Computed values

Hg₂Pb₂S₃Te (#47) | SevenNet-l3i5 (machine-learned potential) | conventional cell volume 212.8 Å³ | number of formula units Z 1